NbIr on 3C-SiC(001) by r2SCAN meta-GGA → γ_int 1.84 J m⁻²
orthorhombic RbCdCl3 in Pnma by r2SCAN+rVV10 → shear modulus of elasticity 12.3 GPa, modulus of elasticity in tension 31.8 GPa, ν 0.29, volumetric mass density 3.80 g/cm3, bulk modulus of elasticity 25.1 GPa, universal anisotropy factor AU 0.51
trigonal ScAgMo2O8 in P-3m1 by DFT (PBEsol) → formation enthalpy -2.09 eV per atom
tetragonal LaMnSb2 in P4/nmm by r2SCAN+rVV10 → elastic tensor component C11 120 GPa, elastic tensor component C12 49.1 GPa, elastic tensor component C13 37.8 GPa, elastic tensor component C33 106 GPa, elastic tensor component C44 40.2 GPa, elastic tensor component C66 56.2 GPa